First-principles data

Formula, Space group, Theory, Computed band gap [eV]
Ca3Pt4Cd8, "Fm-3m, No. 225", DFT-r2SCAN, 0.0